r2SCAN+rVV10 run on monolayer GeS stacked on monolayer GaS finished: binding energy per unit area = 15.37 meV/Å^2, d_int = 3.321 Å, interface dipole = 0.079 eV
r²SCAN run on LiRhP (P4/nmm, tetragonal) finished: Rh 4d PDOS per atom integrated over occupied states = 8.2, occupied Rh 4d band center relative to the Fermi level = -4.01 eV, P 3p PDOS per atom integrated over occupied states = 3.8, occupied P 3p band center relative to the Fermi level = -4.73 eV
r2SCAN+U+rVV10 run on FeGeF4 (C2/c, monoclinic) finished: EFG V_zz (Fe) = 15.0 ×10²¹ V/m², asymmetry parameter of the electric field gradient at Fe = 0.17, EFG V_zz (Ge) = -10.9 ×10²¹ V/m², asymmetry parameter of the electric field gradient at Ge = 0.52, magnitude of the Ge quadrupole coupling constant = 51.4 MHz, highest NQR transition frequency for Ge = 8.38 MHz
r²SCAN run on NbRuPtZn (I-4m2, tetragonal) finished: intensity reflection coefficient at 450 nm = 56 %, intensity reflection coefficient at 550 nm = 56 %, intensity reflection coefficient at 633 nm = 56 %, intensity reflection coefficient at 650 nm = 57 %
PBEsol run on CaAu8Al4 (C2/m, monoclinic), indium-on-aluminum substitution, 1 in 8 finished: density of states N(E) averaged over approximately E_F ± 0.4 eV = 0.316 states/eV per atom
HSE06 run on YOF (R-3m, rhombohedral), yttrium-vacancy-assisted migration of yttrium-site scandium, rhombohedral, q=-3 finished: migration energy barrier E_m parallel to the (0 0 1) plane = 2.85 eV, highest saddle-point energy for solute jumps = 2.56 eV
r²SCAN run on Mn3Co2 (R-3m) finished: bulk elastic modulus = 123 GPa
r²SCAN run on Ti3Se4 (P63/m, hexagonal), chlorine-on-selenium substitution (4-fold site), 1 in 16 finished: density of states N(E) averaged over approximately E_F ± 0.4 eV = 0.614 states/eV per atom
r²SCAN run on AcCuZnP2 (P3m1, trigonal) finished: conduction-band effective mass parallel to the ab plane = 0.42 m0, electron effective mass along c = 0.27 m0
HSE06+SOC run on Sr5Ge3 (I4/mcm, tetragonal) finished: 300 K conductivity-to-relaxation-time ratio (undoped) = 11 ×10¹⁸ per Ω m s, 600 K conductivity-to-relaxation-time ratio (undoped) = 14 ×10¹⁸ per Ω m s, 900 K conductivity-to-relaxation-time ratio (undoped) = 18 ×10¹⁸ per Ω m s
r2SCAN+rVV10 run on Ba2Bi3Sb2 (C2/m, monoclinic) finished: enthalpy of formation = -0.64 eV atom⁻¹
r²SCAN run on Mn4Nb2O9 (P-3c1, trigonal) finished: shear modulus μ = 52 GPa, E = 140 GPa